Calculations on conduction-band electrons in MgGeO₃ (space group P2₁/m, no. 11) with r²SCAN+SOC yield a thermoelectric power (TEP) at 600 K with doping of 1e+18 per cubic centimetre of -464 μV/K, a thermoelectric power (TEP) at 600 K with doping of 1e+19 per cubic centimetre of -270 μV/K and a thermoelectric power (TEP) at 600 K with doping of 1e+20 per cubic centimetre of -105 μV/K.
With DFT-r2SCAN, we obtain for ScCoAl₂ (space group Pnma, no. 62) a V/N of 15.6 Å³/atom.
With DFT-r2SCAN, we obtain for Na₃OsO₅ (space group P3₁21, no. 152) a compression modulus of 50 GPa.
With DFT-r2SCAN, we obtain for RhCu2 (space group Cm) a ΔEf of 0.05 eV atom⁻¹.
With DFT-PBEsol, we obtain for ordered HgS₀.₂Se₀.₈ (space group R3m, no. 160) a C44 of 12.43 GPa, an isotropic Poisson ratio (VRH) of 0.375, a polycrystalline longitudinal sound velocity of 3.006 km/s, an aggregate shear-wave velocity VS of 1.343 km/s and a ΘD (elastic) of 148.3 K.
With PBEsol+DMFT, we obtain for Ti₃Ta₂N₄ (space group C2/m, no. 12) (at 4 GPa) a maximum long-time d-shell magnetic moment in the paramagnetic phase of 0.090 μ_B, a maximum short-time (τ = 0) d-shell moment of 1.450 μ_B and a mass enhancement m*/m of 1.101.
With rVV10, we obtain for CoAsO₄ (space group C2/m, no. 12) (remark: without LO-TO splitting) a highest optical phonon frequency at Γ of 628 cm⁻¹.
Calculations on conduction-band electrons in Pb₂(SeO₄)F₂ (space group C2/c, no. 15) with r²SCAN+SOC yield a thermoelectric power (TEP) at 600 K with doping of 1e+18 per cubic centimetre of -690 μV/K, a thermoelectric power (TEP) at 600 K with doping of 1e+19 per cubic centimetre of -493 μV/K, a thermoelectric power (TEP) at 600 K with doping of 1e+20 per cubic centimetre of -300 μV/K and a thermoelectric power (TEP) at 600 K with doping of 1e+21 per cubic centimetre of -133 μV/K.
Calculations on BaGa₂O₄ (space group P6₃22, no. 182) with DFT-r2SCAN (remark: has imaginary modes) yield a high-frequency dielectric constant ε∞ of 3.21, a refraction index of 1.79, a double refraction of 0.015, a reflectivity below the band gap of 0.080, a high-frequency polarizability α∞ of 11.3 Å³ per formula unit and a largest ωLO among the polar modes of 881 cm⁻¹.
Calculations on Ti2Rh9Pd (space group P4/mmm) with DFT-r2SCAN yield a color coordinate L* of 87, a CIE a* of 0.00, a CIELAB b* of 2 and a chroma (C*ab) of 2.
With DFT-r2SCAN, we obtain for Sr6Rh2Pd (space group P-31m) an electric field gradient Vzz at Pd of 0.08 ×10²¹ V/m², a η of the EFG at Pd of 0.00, a size of the Pd NMR quadrupolar coupling CQ of 1.25 MHz and a highest NQR transition frequency for Pd of 0.376 MHz.
With SevenNet-l3i5 (machine-learned potential), we obtain for AgRh₇ (space group R3̄m, no. 166) (remark: without LO-TO splitting) a highest optical phonon frequency at Γ of 241 cm⁻¹.
With r²SCAN+SOC, we obtain for holes in the valence band of SbSe (space group Imm2, no. 44) (remark: The undoped crystal's own electrons and holes change the coefficient by 10 μV/K or more up to 10²⁰ per cm³ at 300 K, up to 10²⁰ at 600 K and up to 10²⁰ at 900 K, and the second set's often at heavier doping and lower temperature too. Those values, of which some even have their sign reversed, hang on the overlap, and on giving electrons and holes the same relaxation time. r2SCAN can close a real gap. HSE06 gives these bands a gap of 0.02 eV) a maximum PF/τ at room temperature of 19 ×10¹⁰ W/(m K² s), a maximum PF/τ at 600 K of 56 ×10¹⁰ W/(m K² s) and a maximum PF/τ at 900 K of 90 ×10¹⁰ W/(m K² s).
With HSEsol, we obtain for SrHg₃Ga (space group I4mm, no. 107) (-0.75% uniaxial strain along [100]) a V/N of 24.4 Å³/atom.
Calculations on ordered Hf₀.₅Zr₀.₅Co (space group Fm3̄m, no. 225) with DFT-r2SCAN yield an ε″ (interband, 0.5 eV) of 20, an ε″ (interband, 0.75 eV) of 21, an ε″ (interband, 1 eV) of 19, an ε″ (interband, 1.25 eV) of 14, an ε″ (interband, 1.5 eV) of 12 and an ε″ (interband, 2 eV) of 15.
With r²SCAN+rVV10, we obtain for C3H6N10O (space group P21/c) a ΔEf of 0.06 eV atom⁻¹.